DFT results

r²SCAN run on YAsO4 (yttrium orthoarsenate) in P2_1/c finished: conventional cell volume = 131.9 Å³, number of formula units Z = 2
r²SCAN+SOC run on Co4ZrTaSi4 in Cmmm finished: conventional cell volume (Z = 2) = 256.9 Å³, volume per atom = 12.84 Å³
PET-OMAD-S (machine-learned potential) run on Li2AlGaSe4 in I-4 finished: conventional cell volume (16 atoms) = 367.1 Å³
r²SCAN+D3(BJ) run on C2H6Mg in P21/c finished: conventional cell volume (36 atoms) = 299.4 Å³
PET-OMat-S (machine-learned potential) run on Co3Cu3In2Bi2 in Pmm2 finished: conventional cell volume = 177.1 Å³, number of formula units Z = 1
PET-OMAD-S (machine-learned potential) run on IrIn6 in P4/mmm finished: conventional cell volume (7 atoms) = 164.2 Å³
GGA-PBEsol run on KHCl2 in C2/m finished: conventional cell volume = 242.3 Å³, number of atoms in the cell = 8, volume per atom = 30.29 Å³
GGA-PBEsol run on BaCa3S4 in Cmmm finished: conventional cell volume = 396.4 Å³, number of formula units Z = 2
r²SCAN+rVV10 run on Hf2Te in P4/nmm finished: conventional cell volume = 146.4 Å³, number of atoms in the cell = 6, volume per atom = 24.40 Å³
GGA-PBEsol run on RbCeS2 in R-3m finished: conventional cell volume (hexagonal axes, 12 atoms) = 341.5 Å³
PBE+D3 run on CsK3Cl4 in Pm-3m (remark: doubtful) finished: conventional cell volume = 249.6 Å³, number of atoms in the cell = 8, volume per atom = 31.19 Å³
LDA+U run on BaSnWO6 in P312 finished: conventional cell volume = 137.4 Å³, number of formula units Z = 1, volume per atom = 15.26 Å³
r²SCAN+rVV10 run on AgBiP2S6 in R3 finished: conventional cell volume (hexagonal axes, 30 atoms) = 681.3 Å³, volume per atom = 22.71 Å³
GGA-PBEsol run on SrPd2As2 in I4/mmm finished: conventional cell volume (10 atoms) = 194.4 Å³
r²SCAN+rVV10 run on Na3TlCl4 in Pmmm finished: conventional cell volume = 199.0 Å³, number of atoms in the cell = 8
GFN1-xTB (tight binding) run on GeSn3 in Pmmn finished: conventional cell volume (8 atoms) = 248.4 Å³
MACE-MPA-0 (machine-learned potential) run on TiSnN2H2 in P4mm finished: conventional cell volume = 64.87 Å³, number of atoms in the cell = 6
WC run on CaAuZn2 in R3m finished: conventional cell volume (hexagonal axes) = 248.9 Å³, number of atoms in the cell = 12
r²SCAN+rVV10 run on Ag2SBr2 in C2/m finished: conventional cell volume (Z = 4) = 475.4 Å³, volume per atom = 23.77 Å³
GGA-PBE run on Y2ScInN4 in I-4m2 finished: conventional cell volume (16 atoms) = 217.4 Å³
HSE06+D3(BJ) run on C18H12AuS12 in P-1 finished: conventional cell volume = 540.1 Å³, number of formula units Z = 1
r²SCAN run on TiRhCuAl in F-43m finished: conventional cell volume (Z = 4) = 221.1 Å³, volume per atom = 13.82 Å³
MACE-MPA-0 (machine-learned potential) run on CaLaNi2Pb2 in P-3m1 finished: conventional cell volume = 140.5 Å³, number of atoms in the cell = 6, volume per atom = 23.41 Å³
PET-OMat-S (machine-learned potential) run on PdTa2O6 in P42/mnm finished: conventional cell volume = 223.4 Å³, number of formula units Z = 2